Calculated properties

GGA-PBEsol run on YbAs [Fm-3m] finished: enthalpy of formation = -1.2 eV/atom; vs observed: formation enthalpy = -61.8 kcal/mol (NaCl structure)
MACE-MPA-0 (machine-learned potential) run on CaHgSn [P6_3mc] finished: enthalpy of formation = -0.5 eV/atom
r²SCAN run on HfVAl2 [P4/mmm] finished: enthalpy of formation = -0.3 eV/atom
r²SCAN run on AuGa3O6 [P2_1/c] finished: enthalpy of formation = -1.6 eV/atom